Calculated properties

According to DFT (r2SCAN), orthorhombic Ca2PdSn6 in Amm2 has a volume of 27.0 Å^3/atom. At the DFT (r2SCAN) level, triclinic In2Ga3Sn2 in P-1 shows a principal EFG component V_zz at the In site of 8.49 ×10²¹ V/m², an indium electric field gradient (EFG) asymmetry parameter of 0.35, an unsigned quadrupole coupling constant (QCC) of In of 158 MHz, a maximum indium nuclear quadrupole resonance (NQR) frequency of 26.1 MHz, a principal EFG component V_zz at the Sn site of -4.46 ×10²¹ V/m² and a tin electric field gradient (EFG) asymmetry parameter of 0.17. At the DFT (PBEsol) level, Mo5Cr in C2/m (-0.5% uniaxial strain along [010]) shows a volume of 14.6 Å^3/atom. According to r2SCAN + SOC, CrB-type strontium monosilicide (remark: The undoped crystal's own electrons and holes change the coefficient by 10 μV/K or more up to 10²¹ per cm³ at 300 K, up to 10²¹ at 600 K and up to 10²¹ at 900 K, and the second set's often at heavier doping and lower temperature too. Those values, of which some even have their sign reversed, hang on the overlap, and on giving electrons and holes the same relaxation time. r2SCAN can close a real gap) has an a-axis electrical conductivity per relaxation time σ/τ of the undoped material at room temperature of 91 ×10¹⁸ per Ω m s, an a-axis electrical conductivity per relaxation time σ/τ of the undoped material at 600 K of 91 ×10¹⁸ per Ω m s, an a-axis electrical conductivity per relaxation time σ/τ of the undoped material at 900 K of 93 ×10¹⁸ per Ω m s, a ratio of b-axis electrical conductivity to relaxation time at room temperature without doping of 42 ×10¹⁸ per Ω m s, a ratio of b-axis electrical conductivity to relaxation time at 600 K without doping of 43 ×10¹⁸ per Ω m s and a ratio of b-axis electrical conductivity to relaxation time at 900 K without doping of 44 ×10¹⁸ per Ω m s.